Simulation summary

Formula  Symmetry  Functional  Conduction-band effective mass [m_0]
K6AuCl5  C2/m  r2SCAN+rVV10  1.50
Be2CdSe2Te  Cmc21  r2SCAN+D4  0.36
LiMnFeO₄  Imma  r2SCAN+U  1.20
NiSO4  Pnma  r2SCAN+U  11.00